| Compound | Space group | Theory | Result |
|---|---|---|---|
| Hf3Nb2Ga3 | P6_3/mcm | DFT (r2SCAN) | cell volume V 293.8 Å³; number of atoms in the cell 16 |
| NaGa(CO3)(OH)2 | Imma | r2SCAN+rVV10 | unit cell volume 398.4 Å³; number of formula units Z 4 |
| Sr2Rh2Ga | Immm | DFT (r2SCAN) | unit cell volume 228.9 Å³; number of formula units Z 2; volume per atom 22.89 Å³ |
| TiMoPd | P4/nmm | SevenNet-0 (machine-learned potential) | cell volume V 93.89 Å³; number of formula units Z 2; volume per atom 15.65 Å³ |
| K5Mn3F12 | P4/m | r2SCAN+U | cell volume V 310.2 Å³; number of formula units Z 1 |
| ZrNbN2 | I4_1/amd | WC | unit-cell volume 179.0 Å³; number of atoms in the cell 16 |
| Ta3NbRh4In2 | Amm2 | DFT (r2SCAN) | cell volume 338.1 Å³; number of formula units Z 2; volume per atom 16.91 Å³ |
| Y2Mg3UN6 | C2/m | DFT (r2SCAN) | cell volume V 307.2 Å³; number of atoms in the cell 24 |
| orthorhombic sodium tantalate | Pnma | DFT (LDA) | cell volume V 226.5 Å³; number of formula units Z 4 |
| Gd2SCl4 | C2/c | r2SCAN+rVV10 | unit cell volume (Z = 4) 655.5 Å³; volume per atom 23.41 Å³ |
| MgGeN2 | P3m1 | DFT (r2SCAN) | cell volume V (4 atoms) 47.72 Å³; volume per atom 11.93 Å³ |
| Cd(NH3)2Cl2 | C2/m | r2SCAN+rVV10 | unit cell volume 260.5 Å³; number of atoms in the cell 22; volume per atom 11.84 Å³ |
| MgGa2Zn2 | I4/mmm | DFT (r2SCAN) | unit cell volume 174.4 Å³; number of formula units Z 2; volume per atom 17.44 Å³ |
| Mn5P2Te2 | P-3m1 | DFT (r2SCAN) | conventional cell volume 177.2 Å³; number of atoms in the cell 9 |
| TaNi2Al3 | P4/mmm | hybrid DFT (HSE06) | unit cell volume (6 atoms) 79.82 Å³; volume per atom 13.30 Å³ |
| Cr5Ga2C3 | R-3m | DFT (PBEsol) | unit cell volume (hexagonal axes) 308.5 Å³; number of atoms in the cell 30 |